Within r²SCAN, PdCuK2Cl5 (space group P4/mmm) is found to have a net magnetic moment per formula unit of 0.00 μB.
Within r²SCAN, CuNaOF (space group Pmmm) is found to have a net magnetic moment per formula unit of 0.00 μB.
Ru6Mn2NbTa3 (space group I4mm) was studied in AM05 (remark: another spin order may be lower), where its net magnetic moment per formula unit equals 8.79 μB.
RhTcGeAs (space group P21/m) was studied in r²SCAN, where its net magnetic moment per formula unit equals 0.00 μB.